When aluminium monotelluride (P63/mmc, #194) is calculated with a fit to the RPA's screening (on r2SCAN's bands), the inverse range of the screening is 1.13 Å⁻¹.